Computed values

vdW-DF2 predicts that Ti₅Zr in Amm2, #38 (in the unit cell of Ti₅Nb) has a DOS near EF (about ±0.2 eV) of 1.358 states/eV per atom.

DFT (r2SCAN) gives Sc3Zr3RuTe2 in P-62m a computed energy band gap of 0.0 eV.

r2SCAN+U predicts that MgCoGaO₄ in P4₁22, #91 has an rms displacement of O along c at 298 K of 0.064 angstrom and an rms vibrational amplitude of oxygen in a direction perpendicular to c at 298 K of 0.063 angstrom.

r2SCAN+rVV10 predicts that a neutral selenium-site vacancy in hexagonal BaZrSe₃ (Se-rich limit) (remark: Another defect let the crystal relax to a form that is 21 meV per atom lower, so the crystal is unstable at 0 K, and these numbers are for the undistorted form) has a formation energy E_f of 1.4 eV.